We ran r²SCAN on Zr6O (P-31m, No. 162) and found that its SC gap is 0.046 meV, its London magnetic penetration depth is 82 nm, its coherence length is 1100 nm, its electronic heat capacity coefficient renormalised by electron-phonon coupling is 13 mJ/(K² mol of formula units), its electronic density of states N(EF) for both spin directions is 0.57 per eV per atom and its intraband plasma frequency Ωp is 2.9 eV.
When SrPdCd2 (Cmcm, No. 63) is calculated with r²SCAN, the SC gap is 0.040 meV, the London magnetic penetration depth is 51 nm, the coherence length is 2200 nm, the electronic heat capacity coefficient renormalised by electron-phonon coupling is 7.7 mJ/(K² mol of formula units), the electronic density of states N(EF) for both spin directions is 0.57 per eV per atom and the intraband plasma frequency Ωp is 4.6 eV.
When TiTe2 (R-3m, No. 166) is calculated with PBEsol with spin–orbit coupling, the SC gap is 0.073 meV, the London magnetic penetration depth is 70 nm, the coherence length is 960 nm, the electronic heat capacity coefficient renormalised by electron-phonon coupling is 5.2 mJ/(K² mol of formula units), the electronic density of states N(EF) for both spin directions is 0.51 per eV per atom and the intraband plasma frequency Ωp is 3.4 eV.
We ran r²SCAN on YPt4Au (F-43m, No. 216) and found that its SC gap is 0.12 meV, its London magnetic penetration depth is 47 nm, its coherence length is 720 nm, its electronic heat capacity coefficient renormalised by electron-phonon coupling is 9.5 mJ/(K² mol of formula units), its electronic density of states N(EF) for both spin directions is 0.43 per eV per atom and its intraband plasma frequency Ωp is 5.3 eV.
When La2MgGa7 (P-4m2) is calculated with r²SCAN, the SC gap is 0.59 meV, the superconducting gap spread is 20 %, the London magnetic penetration depth is 61 nm, the coherence length is 110 nm, the electronic heat capacity coefficient renormalised by electron-phonon coupling is 22 mJ/(K² mol of formula units) and the electronic density of states N(EF) for both spin directions is 0.53 per eV per atom.
We ran r²SCAN on half-Heusler MgPtSb and found that its SC gap is 0.032 meV, its London magnetic penetration depth is 37 nm, its coherence length is 4100 nm, its electronic heat capacity coefficient renormalised by electron-phonon coupling is 4.0 mJ/(K² mol of formula units), its electronic density of states N(EF) for both spin directions is 0.40 per eV per atom and its intraband plasma frequency Ωp is 6.3 eV.
We ran r²SCAN on ThCu2 (P6/mmm, No. 191) and found that its SC gap is 0.088 meV, its London magnetic penetration depth is 50 nm, its coherence length is 840 nm, its electronic heat capacity coefficient renormalised by electron-phonon coupling is 6.4 mJ/(K² mol of formula units), its electronic density of states N(EF) for both spin directions is 0.61 per eV per atom and its intraband plasma frequency Ωp is 4.8 eV.
When YRh3B2 (P6/mmm, No. 191) is calculated with r²SCAN, the SC gap is 0.62 meV, the superconducting gap spread is 95 %, the London magnetic penetration depth is 53 nm, the coherence length is 110 nm, the electronic heat capacity coefficient renormalised by electron-phonon coupling is 8.8 mJ/(K² mol of formula units) and the electronic density of states N(EF) for both spin directions is 0.36 per eV per atom.